First-principles data

Calculations on AsMn2NaS (No. 109) with r2SCAN yield a theoretical direct gap Eg^dir of 1.44 eV. Calculations on AgAsS2 (No. 9) with HSE06 yield a theoretical direct gap Eg^dir of 1.40 eV. In experiments on AgAsS2 (phase not stated), the smallest direct gap is 2.14 eV (293 K, photoconductivity spectral maximum). Calculations on NaAlS2 (sodium aluminum sulfide) (No. 140) with HSE06 yield a theoretical direct gap Eg^dir of 4.66 eV. Calculations on HgHfO3 (mercury hafnium oxide) (No. 167) with HSE06 yield a theoretical direct gap Eg^dir of 2.81 eV.